According to r2SCAN shifted to the HSE06 gap, NaTl3Se2O6 (P-3m1) has a n_o(589 nm) of 2.09 and a refractive index along the c axis at 589 nm of 2.08. According to r2SCAN with HSE06 band edges, an O vacancy (V_O) in Sc2O2S (P63/mmc) (at the allowed chemical potentials that minimize its formation energy) (remark: further charges may be stable) has a defect formation energy at the valence band maximum (q = +2) of -2.89 eV, a defect formation energy at the valence band maximum (q = +1) of -1.37 eV and a defect formation energy at the valence band maximum (q = 0) of 0.71 eV. At the r2SCAN + SOC level, C15 Pt2Pr (remark: The undoped crystal's own electrons and holes change the coefficient by 10 μV/K or more up to 10²¹ per cm³ at 300 K, up to 10²¹ at 600 K and up to 10²¹ at 900 K, and the second set's often at heavier doping and lower temperature too. Those values hang on the overlap, and on giving electrons and holes the same relaxation time) shows a Seebeck coefficient at zero doping and T = 300 K of 20 μV/K, a Seebeck coefficient at zero doping and T = 600 K of 33 μV/K and a Seebeck coefficient at zero doping and T = 900 K of 37 μV/K. According to r²SCAN, Fe2Ce5B6 (R-3m) has a zz component of the Fe electric-field-gradient tensor in its principal axis system of 1.54 ×10²¹ V/m², a η of the EFG at Fe of 0.00, a zz component of the B electric-field-gradient tensor in its principal axis system of 0.49 ×10²¹ V/m², a η of the EFG at B of 0.11, a B quadrupolar coupling constant C_Q (absolute value) of 0.484 MHz and a B NQR frequency ν_NQR (highest line) of 0.243 MHz. At the r²SCAN level, AuAg2La3 (Cmmm) shows a volume-normalised absorption cross-section of a small spherical particle in water over 400–700 nm of 29 μm²/μm³ and a volume-normalised absorption cross-section of a small spherical particle in water over 700–1350 nm of 7.4 μm²/μm³. According to HSE06, TiNbGeSi3 (C2) has a calculated E_gap of 0.00 eV. According to r²SCAN, Na4MnO4 (P-1) has a calculated E_gap of 0.77 eV. According to r2SCAN+rVV10, titanium dioxide (110) (brookite type) with a tin (100) overlayer (remark: this method failed a lab check: a work of adhesion's change between two substrates) has an interfacial work of separation of 0.490 J m⁻², a work of adhesion (limited to the metal's work of cohesion) of 0.489 J m⁻² and a wetting angle of 100 deg.